monoclinic C7H16NPSi in P2_1/m was studied in r2SCAN+rVV10, where its energy separation between the two highest valence bands equals 0.03 eV.
Within r2SCAN, rhombohedral ordered LaMg1.5Zn0.5 in R-3m is found to have a bare Drude plasma energy of 3.56 eV, a lowest plasmon energy ħω_pl of 10.90 eV, a plasmonic figure of merit −ε′/ε″ at 633 nm of 0.60, an absorptance averaged over the solar spectrum in the opaque limit of 32 %, a visible light transmittance of a 10 nm film of 26 % and a width of the hyperbolic frequency range of 0.00 eV.
Within r2SCAN, amorphous Si0.77Al0.23O1.89 (remark: a learned potential made the glass) is found to have a static dielectric constant of 4.547.
Ti5Ru in P63/mmc was studied in r2SCAN, where its Ti 3d PDOS per atom integrated over occupied states equals 2.9, its centroid of the occupied Ti 3d PDOS (E_F = 0) equals -1.18 eV, its Ru 4d PDOS per atom integrated over occupied states equals 7.5 and its centroid of the occupied Ru 4d PDOS (E_F = 0) equals -2.72 eV.
Within r2SCAN, orthorhombic BaCdO2 in Pnma (at the lattice parameters of SrCdO2) is found to have a static k value of 13.
Within HSE06, PdSi64 in P-43m is found to have a computed E_g (with SOC) of 1.10 eV.
Within r2SCAN+rVV10, triclinic C7H4FeN3O2S2 in P-1 is found to have a ΔE_hull of 427 meV per atom, a cohesive energy of the solid of 5.00 eV atom⁻¹ and a theoretical density of 1.99 g/cm³.
Within HSE06, BaGeS3 in P21/c is found to have a computed min. direct gap of 3.62 eV and a computed E_g (with SOC) of 3.46 eV.
cubic K2LiVF6 in Fm-3m was studied in r2SCAN+U, where its average QTAIM atomic volume of K equals 17.1 Å^3, its average QTAIM atomic volume of Li equals 3.0 Å^3, its average QTAIM atomic volume of V equals 7.6 Å^3 and its average QTAIM atomic volume of F equals 13.8 Å^3.
Within HSE06, SrRh(PO4)2 in C2/m is found to have a maximum magnitude of the atomic-sphere moment μ(Rh) of 0.51 Bohr magnetons.
Within r2SCAN+rVV10, monoclinic C6H18Cl4N2Pt in P2_1/c is found to have a ΔE_hull of 79 meV per atom, a cohesive energy of the solid of 3.89 eV atom⁻¹, a theoretical density of 2.43 g/cm³ and a spin-orbit-corrected formation energy per atom of -0.370 eV atom⁻¹.
Within r2SCAN, rhombohedral RaAg6F12 in R-3m is found to have an energy separation to the next valence band of the same spin of 0.00 eV.